DFT results

## tetragonal Bi₂UY (P4/mmm, No. 123)
GGA-PBEsol results
unit-cell volume (Z = 1): 121.4 Å³
volume per atom: 30.35 Å³